SbGaPAs (space group R3m, no. 160) / PET-OMAD-S (machine-learned potential) / volume of the unit cell (hexagonal axes, 12 atoms): 319.2 Å³
TiSnF6 (space group C2) / DFT-PBEsol / volume of the unit cell (Z = 6): 733.0 Å³ / volume per atom: 15.27 Å³
mercury(I) oxide (space group P2₁/c, no. 14) / DFT (r2SCAN) / volume of the unit cell: 244.6 Å³ / number of formula units Z: 4
Cu4Ag (space group I4/m) / DFT (r2SCAN) / volume of the unit cell: 126.9 Å³ / number of atoms in the cell: 10 / volume per atom: 12.69 Å³
Be₂SnSiSb₄ (space group I4̄, no. 82) / PET-MAD-S 1.6 (machine-learned potential) / volume of the unit cell: 419.4 Å³ / number of atoms in the cell: 16
MgTlInSnS4 (space group I222) / rev-vdW-DF2 / volume of the unit cell: 397.9 Å³ / number of atoms in the cell: 16 / volume per atom: 24.87 Å³
CdSb₂Se₄ (space group C2/m, no. 12) / DFT (r2SCAN) / volume of the unit cell (14 atoms): 429.9 Å³
Pb₃Cd₂Se₅ (space group R3̄m, no. 166) / DFT-PBEsol / volume of the unit cell (hexagonal axes, Z = 3): 775.9 Å³
CaZnO2 (space group P3121) / DFT-PBEsol / volume of the unit cell: 163.3 Å³ / number of atoms in the cell: 12
Bi₂OS₂ (space group Cmc2₁, no. 36) / DFT-PBEsol / volume of the unit cell: 434.2 Å³ / number of formula units Z: 4
ZnSb2Se (space group R3m) / optB88-vdW / volume of the unit cell (hexagonal axes, Z = 3): 355.0 Å³ / volume per atom: 29.59 Å³
BaAl2Ti2O8 (space group P-3) / DFT (r2SCAN) / volume of the unit cell: 212.7 Å³ / number of atoms in the cell: 13 / volume per atom: 16.36 Å³
BiSBr (space group P3m1) / SevenNet-0+D3(BJ) (machine-learned potential) / volume of the unit cell (Z = 1): 87.31 Å³ / volume per atom: 29.10 Å³
Sc₅Ga₃N₈ (space group Cmm2, no. 35) / hybrid DFT (HSE06) / volume of the unit cell: 341.2 Å³ / number of formula units Z: 2 / volume per atom: 10.66 Å³
CuTiGe (space group I4/mmm, no. 139) / DFT (r2SCAN) / volume of the unit cell: 173.4 Å³ / number of formula units Z: 4
Cu₂Mo₂O₇ (space group P1̄, no. 2) / DFT-PBEsol / volume of the unit cell: 266.6 Å³ / number of atoms in the cell: 22
Na2LiTaNb2O6 (space group R3m) / DFT (r2SCAN) / volume of the unit cell (hexagonal axes, 36 atoms): 384.8 Å³
GeSi₃O₈ (space group Pmm2, no. 25) / SevenNet-l3i5 (machine-learned potential) / volume of the unit cell: 202.1 Å³ / number of atoms in the cell: 24 / volume per atom: 8.422 Å³
NpF3 (space group P63/mmc) / SevenNet-0 (machine-learned potential) / volume of the unit cell: 108.8 Å³ / number of formula units Z: 2
Li2AlBZrO6 (space group R3m) / MACE-MPA-0 (machine-learned potential) / volume of the unit cell (hexagonal axes): 419.7 Å³ / number of formula units Z: 3
BeTiF4 (space group I41/a) / r2SCAN+U / volume of the unit cell (24 atoms): 237.8 Å³
MgBeZnSe3 (space group P3m1) / MACE-MPA-0+D3(BJ) (machine-learned potential) / volume of the unit cell (6 atoms): 131.0 Å³
L12 Mn₃Ge (space group Pm3̄m, no. 221) / DFT (r2SCAN) / volume of the unit cell (4 atoms): 55.28 Å³
AsSBr (space group P2₁/m, no. 11) / BEEF-vdW / volume of the unit cell (6 atoms): 170.6 Å³